DFT results

Compound  Space group  Case  Functional  Remark  Result
Ag₃Ni₅  Pmm2, no. 25  -  DFT (PBEsol)  -  mean atomic volume 13 Å^3/atom
Ga₈Pt₃Sr₃  C2/m, no. 12  -  r2SCAN meta-GGA  -  Drude plasma frequency 3.44 eV; Fermi velocity vF (rms) 5.46 ×10⁵ m/s; λ × ρ0 24.4 ×10⁻¹⁶ Ω m²; minimum plasma energy ħω_p 2.26 eV; plasma frequency along the direction where it is highest 4.57 eV; figure of merit ρλ along the optimal transport axis 14.0 ×10⁻¹⁶ Ω m²
Sc5Sn3  P63/mcm  -  r2SCAN meta-GGA  -  calculated Eg (with SOC) 0.00 eV
Ba₃Si₃ON₅Cl  Cc, no. 9  -  r²SCAN shifted to the HSE06 gap  -  n∞ 2.01; electronic contribution to the dielectric constant 4.03; optical constant n at 589 nm 2.05; long-wavelength Δn 0.040; Δn at 589 nm 0.045; Abbe value 29
rhombohedral Ca3SiO5  R3m  -  r²SCAN+U ΔSCF, scaled to measurement  -  estimated energy of the first Ce³⁺ 4f–5d absorption band 3.00 eV
BiBr₃  R3̄, no. 148  -  PET-OMAD-S+D3(BJ) (machine-learned potential)  -  elastic tensor component C44 7.90 GPa; Poisson's ratio from the Hill-averaged bulk and shear moduli 0.282
Ga6GeAs4Se5  C2  -  r²SCAN+rVV10  -  volumetric mass density 5.10 g/cm3; cohesive energy per atom 3.48 eV per atom
PbSnTl₂S₃  Cm, no. 8  -  DFT-LDA  -  maximum zone-centre vibrational frequency of the computational cell 249.9 cm^-1
FeMoC  Pna2₁, no. 33  -  r2SCAN meta-GGA  -  mean atomic volume 11 Å^3/atom
TmAu3  Pmmn  -  r2SCAN meta-GGA  -  intensity reflection coefficient at 450 nm 48 %; intensity reflection coefficient at 550 nm 61 %; intensity reflection coefficient at 633 nm 65 %; intensity reflection coefficient at 650 nm 65 %
Li2Si  Pnma  -  r2SCAN meta-GGA  -  incompressibility 43 GPa
BaAgBiTe3  P21/m  Se substituting for Te (6-fold site), 16.7% Se  DD-RSH-CAM  -  calculated max. energy gap near EF 1.664 eV; calculated highest occupied to lowest unoccupied eigenvalue gap 1.664 eV
TaW3  Fm-3m  at 300 K  r2SCAN meta-GGA  metallic, and in good metals electrons carry most of the heat; the lattice part leaves out scattering by electrons, so may be too high  electronic thermal conductivity LσT at room temperature (Wiedemann–Franz) 160 W/mK; lattice thermal conductivity (kL) 130 W/mK; κL (isotopically pure) 160 W/mK; lattice thermal conductivity at a grain size of 100 nm 49 W/mK; thermal diffusivity α (lattice only) 54 mm²/s; CV per unit volume 2.41 MJ/(m³ K); anharmonic phonon line width in % of frequency (heat-capacity-weighted average) 0.074
amorphous Ge36P13Te51  -  -  r²SCAN+rVV10  a learned potential made the glass  gravimetric density 5.239 g/cm3; E 29.030 GPa; average atomic coordination 2.883; average bond length d_avg 2.630 Å; ΔEf 0.071 eV per atom
AlTi₂Hf  Cmcm, no. 63  -  r2SCAN meta-GGA  -  hafnium 5d density of states at the Fermi energy per eV per hafnium atom 0.33; titanium 3d density of states at the Fermi energy per eV per titanium atom 0.44; aluminum 3p density of states at the Fermi energy per eV per aluminum atom 0.080
BeZn₄S₅  I4̄m2, no. 119  zinc vacancy (V_Zn), site multiplicity 4, Wyckoff letter e, coordinates 0 0 0.2  r²SCAN with HSE06 band edges  further charges may be stable  zero-phonon line (ZPL) for electron capture at q = -1 2.52 eV; relaxation energy for electron capture in charge state -1 0.36 eV; mean phonon energy ħω for electron capture at q = -1 30 meV; lower-bound estimate of the Huang–Rhys parameter S for electron trapping in charge state -1 12.1; configuration-coordinate crossing-point barrier for electron capture by the -1 charge state 3.21 eV; peak emission energy Eem for electron capture at charge -1 (if radiative) 2.15 eV